Simulation summary

Crystal; Symmetry; Functional; Remark; Result
ZnS₂ (zinc disulfide); Pa3̄; r2SCAN; -; total magnetic moment per formula unit 0.00 μB
MgK₂GeF₆; Fm3̄m; r2SCAN; -; magnetic moment 0.00 μB per formula unit
Nb₈Sr₂O₁₁; I4/mmm; PBEsol; -; net magnetic moment 0.00 μB/formula unit
MgTi2Ta; P4/mmm; r2SCAN; -; net magnetic moment 0.00 μB per formula unit
Nd₃Pr₂Se₆; C2/m; rev-vdW-DF2; 4f moments left out; magnetic moment per formula unit 0.00 μB
Cs2ZnSnTe4; I-42m; r2SCAN+rVV10; -; total magnetic moment 0.00 μB per formula unit
AgLi₂F₃; P3̄m1; r2SCAN; -; total spin moment per formula unit 0.00 μB
SnOs₅Hf₄; R3̄m; r2SCAN; -; magnetic moment per formula unit 0.00 μB
AlPt₂Co₂; C2/m; TASK; another spin order may be lower; total magnetic moment per formula unit 4.13 μB
EuS₂; Immm; PBEsol; another spin order may be lower; total spin moment 6.0 μB per formula unit
PbGeO₃ (lead metagermanate); R3̄; vdW-DF3-opt2; -; net magnetic moment 0.00 μB/formula unit
Ni₆Pt₂CoCu₅; Cm; r2SCAN; another spin order may be lower; total magnetic moment 6.30 μB per formula unit
BiNi₄Dy₄Sb₃; P4̄3m; HSE06; another spin order may be lower; net magnetic moment 19.92 μB per formula unit
Na2Ag5Zn5; Pmmm; r2SCAN; -; magnetic moment per formula unit 0.00 μB
Na3NbSe4; P-43m; HSE06; -; total magnetic moment 0.00 μB/formula unit
CoCs₄O₂Te; Imm2; r2SCAN; -; net moment per formula unit 0.00 μB